Computed values

r2SCAN with HSE06 band edges gives an oxygen self-interstitial (O(i)) in AlVO4 (C2/m, No. 12) (at the chemical potential limit most favorable to the defect) a formation energy with Fermi level at valence band top (charge +2) of 0.34 eV, a formation energy with Fermi level at valence band top (charge +1) of 1.38 eV, a formation energy with Fermi level at valence band top (charge 0) of 3.06 eV, a formation energy with Fermi level at valence band top (charge -1) of 6.15 eV and a formation energy with Fermi level at valence band top (charge -2) of 7.58 eV.

r2SCAN with HSE06 band edges predicts that an aluminum self-interstitial (Al(i)) in sillimanite (Al2SiO5) (Pnma, No. 62) (at the chemical potential limit most favorable to the defect) (remark: further charges may be stable) has a formation energy with Fermi level at valence band top (charge +3) of -6.92 eV, a formation energy with Fermi level at valence band top (charge +2) of -2.41 eV, a formation energy with Fermi level at valence band top (charge +1) of 2.45 eV and a formation energy with Fermi level at valence band top (charge 0) of 7.64 eV.

r2SCAN with HSE06 band edges gives interstitial Te in Na2Te2O5 (C2/c) (in the growth that favours it most) (remark: further charges may be stable) a formation energy with Fermi level at valence band top (charge +2) of -0.41 eV, a formation energy with Fermi level at valence band top (charge +1) of 1.60 eV, a formation energy with Fermi level at valence band top (charge 0) of 3.21 eV and a formation energy with Fermi level at valence band top (charge -1) of 6.44 eV.

r2SCAN with HSE06 band edges gives a hydrogen interstitial (H(i)) in PtSiSb (Pbca, No. 61) (at the chemical potential limit most favorable to the defect) a formation energy with Fermi level at valence band top (charge +1) of 1.46 eV, a formation energy with Fermi level at valence band top (charge 0) of 1.83 eV and a formation energy with Fermi level at valence band top (charge -1) of 2.69 eV.

r2SCAN with HSE06 band edges gives a silicon substitutional on germanium (SiGe) in α-quartz GeO2 (at the chemical potential limit most favorable to the defect) a formation energy with Fermi level at valence band top (charge 0) of -0.03 eV.

r2SCAN+rVV10 with HSE06 band edges gives Si on Al's site in AgAlTe2 (I-42d) (in the growth that favours it most) (remark: further charges may be stable) a formation energy with Fermi level at valence band top (charge +1) of -0.19 eV, a formation energy with Fermi level at valence band top (charge 0) of 1.19 eV, a formation energy with Fermi level at valence band top (charge -1) of 2.51 eV, a formation energy with Fermi level at valence band top (charge -2) of 5.12 eV and a formation energy with Fermi level at valence band top (charge -3) of 7.62 eV.

r2SCAN+rVV10 with HSE06 band edges gives selenium on the zinc site (SeZn) in CdZnSe2 (Cm, No. 8) (Wyck. 2a, frac. coords. 0.75 0 0.24, most defect-favoring growth limit) (remark: further charges may be stable) a formation energy with Fermi level at valence band top (charge +2) of 1.14 eV, a formation energy with Fermi level at valence band top (charge +1) of 1.21 eV, a formation energy with Fermi level at valence band top (charge 0) of 1.74 eV, a formation energy with Fermi level at valence band top (charge -1) of 3.29 eV and a formation energy with Fermi level at valence band top (charge -2) of 4.78 eV.

r2SCAN+rVV10 with HSE06 band edges predicts that sodium on the rubidium site (NaRb) in RbNaS (P4/nmm, No. 129) (at the chemical potential limit most favorable to the defect) has a formation energy with Fermi level at valence band top (charge +2) of 0.76 eV, a formation energy with Fermi level at valence band top (charge +1) of 0.11 eV and a formation energy with Fermi level at valence band top (charge 0) of 0.47 eV.

r2SCAN+rVV10 with HSE06 band edges predicts that an indium substitutional on cadmium (InCd) in stannite-type Cu2CdSiTe4 (at the chemical potential limit most favorable to the defect) has a formation energy with Fermi level at valence band top (charge +1) of 0.02 eV, a formation energy with Fermi level at valence band top (charge 0) of 1.16 eV and a formation energy with Fermi level at valence band top (charge -1) of 2.38 eV.

r2SCAN with HSE06 band edges predicts that the tin vacancy (VSn) in BaCu2SnS4 (P3121, No. 152) (at the chemical potential limit most favorable to the defect) has a formation energy with Fermi level at valence band top (charge -4) of 7.91 eV.

r2SCAN with HSE06 band edges gives a carbon substitutional on nitrogen (CN) in Zn2GeSiN4 (I-4, No. 82) (μi fixed by the host's decomposition phases) a formation energy with Fermi level at valence band top (charge +3) of 1.85 eV, a formation energy with Fermi level at valence band top (charge +2) of 1.97 eV, a formation energy with Fermi level at valence band top (charge +1) of 2.38 eV, a formation energy with Fermi level at valence band top (charge 0) of 2.88 eV and a formation energy with Fermi level at valence band top (charge -1) of 4.70 eV.

r2SCAN+rVV10 with HSE06 band edges predicts that a germanium self-interstitial (Ge(i)) in MgGeTe2 (R-3m, No. 166) (at the chemical potential limit most favorable to the defect) (remark: further charges may be stable) has a formation energy with Fermi level at valence band top (charge +2) of 0.37 eV, a formation energy with Fermi level at valence band top (charge +1) of 0.99 eV and a formation energy with Fermi level at valence band top (charge 0) of 1.62 eV.

r2SCAN with HSE06 band edges predicts that a calcium substitutional on sodium (CaNa) in NaBS2O8 (P2/c, No. 13) (at the chemical potential limit most favorable to the defect) has a formation energy with Fermi level at valence band top (charge +1) of -2.43 eV, a formation energy with Fermi level at valence band top (charge 0) of 3.31 eV and a formation energy with Fermi level at valence band top (charge -1) of 7.24 eV.

r2SCAN with HSE06 band edges gives a niobium substitutional on silicon (NbSi) in defect zinc-blende Si3P4 (at the chemical potential limit most favorable to the defect) a formation energy with Fermi level at valence band top (charge +2) of 2.71 eV, a formation energy with Fermi level at valence band top (charge +1) of 2.30 eV, a formation energy with Fermi level at valence band top (charge 0) of 2.49 eV and a formation energy with Fermi level at valence band top (charge -1) of 3.53 eV.

r2SCAN with HSE06 band edges gives a fluorine substitutional on sulfur (FS) in Ag2Ga2SeS3 (C2, No. 5) (Wyckoff 4c, x = 0.25, y = 0.23, z = 0.29, in the chemical potential limit that most favors the defect) a formation energy with Fermi level at valence band top (charge +1) of 0.11 eV, a formation energy with Fermi level at valence band top (charge 0) of 1.99 eV and a formation energy with Fermi level at valence band top (charge -1) of 3.23 eV.

r2SCAN with HSE06 band edges predicts that the arsenic vacancy (Vac(As)) in Ag2VO2(AsO4) (P-1, No. 2) (at the chemical potential limit most favorable to the defect) has a formation energy with Fermi level at valence band top (charge 0) of 5.92 eV, a formation energy with Fermi level at valence band top (charge -2) of 8.52 eV and a formation energy with Fermi level at valence band top (charge -4) of 12.12 eV.

r2SCAN with HSE06 band edges predicts that a lead substitutional on bismuth (PbBi) in TbBi2O4Br (P4/mmm, No. 123) (at the chemical potential limit most favorable to the defect) has a formation energy with Fermi level at valence band top (charge 0) of 0.79 eV and a formation energy with Fermi level at valence band top (charge -1) of 1.47 eV.

r2SCAN with HSE06 band edges predicts that a gold self-interstitial (Au(i)) in BaAu2O4 (I41/a, No. 88) (μi fixed by the host's decomposition phases) has a formation energy with Fermi level at valence band top (charge +2) of 3.11 eV and a formation energy with Fermi level at valence band top (charge +1) of 2.19 eV.

r2SCAN with HSE06 band edges gives a nitrogen substitutional on oxygen (NO) in Ca5Ge3O11 (P-1, No. 2) (2i, frac. coords. 0.37 0.34 0.42, growth conditions minimizing the defect's E_form) a formation energy with Fermi level at valence band top (charge +1) of 3.09 eV, a formation energy with Fermi level at valence band top (charge 0) of 3.10 eV and a formation energy with Fermi level at valence band top (charge -1) of 4.70 eV.

r2SCAN+rVV10 with HSE06 band edges gives the titanium vacancy (VTi) in α-TiNBr (μi fixed by the host's decomposition phases) a formation energy with Fermi level at valence band top (charge +3) of 3.41 eV, a formation energy with Fermi level at valence band top (charge +2) of 3.43 eV, a formation energy with Fermi level at valence band top (charge +1) of 4.62 eV, a formation energy with Fermi level at valence band top (charge 0) of 5.78 eV, a formation energy with Fermi level at valence band top (charge -1) of 7.04 eV and a formation energy with Fermi level at valence band top (charge -2) of 8.25 eV.

r2SCAN with HSE06 band edges gives the phosphorus vacancy (VP) in CdSiAsP (Cc, No. 9) (at the chemical potential limit most favorable to the defect) (remark: further charges may be stable) a formation energy with Fermi level at valence band top (charge +3) of 1.64 eV, a formation energy with Fermi level at valence band top (charge +2) of 1.80 eV, a formation energy with Fermi level at valence band top (charge +1) of 1.89 eV, a formation energy with Fermi level at valence band top (charge 0) of 2.43 eV, a formation energy with Fermi level at valence band top (charge -1) of 3.06 eV and a formation energy with Fermi level at valence band top (charge -2) of 4.84 eV.

r2SCAN+rVV10 with HSE06 band edges predicts that the tin vacancy (VSn) in Ag2CdSnSeS3 (Cm, No. 8) (at the chemical potential limit most favorable to the defect) has a formation energy with Fermi level at valence band top (charge +2) of 1.65 eV, a formation energy with Fermi level at valence band top (charge +1) of 2.09 eV, a formation energy with Fermi level at valence band top (charge 0) of 2.88 eV, a formation energy with Fermi level at valence band top (charge -1) of 4.14 eV and a formation energy with Fermi level at valence band top (charge -2) of 5.19 eV.

r2SCAN with HSE06 band edges gives a phosphorus substitutional on nitrogen (PN) in β-Si3N4 (P63/m, No. 176) (6h position, fractional coordinates 0.33, 0.3, 0.25, optimal growth conditions for forming this defect) (remark: further charges may be stable) a formation energy with Fermi level at valence band top (charge +4) of 2.93 eV, a formation energy with Fermi level at valence band top (charge +3) of 2.41 eV, a formation energy with Fermi level at valence band top (charge +2) of 2.10 eV, a formation energy with Fermi level at valence band top (charge +1) of 2.13 eV, a formation energy with Fermi level at valence band top (charge 0) of 3.09 eV and a formation energy with Fermi level at valence band top (charge -1) of 8.38 eV.

r2SCAN with HSE06 band edges gives titanium on the zirconium site (TiZr) in Sr4Zr3TiO12 (P-1, No. 2) (Wyck. 1a, frac. coords. 0 0 0, most defect-favoring growth limit) (remark: further charges may be stable) a formation energy with Fermi level at valence band top (charge 0) of 0.16 eV.